Simulation summary

YTeSe (Immm)
functional: r2SCAN+rVV10
plasma energy: 4.16 eV
RMS Fermi velocity: 10.4 ×10⁵ m/s
resistivity–mean free path product (ρλ): 36.9 ×10⁻¹⁶ Ω m²
ħω_p,min: 0.31 eV
largest principal plasma frequency: 6.94 eV
best-axis ρλ: 15.4 ×10⁻¹⁶ Ω m²